MoCuAl [Fmmm] by BLYP → volume of the unit cell 363.8 Å³, number of atoms in the cell 24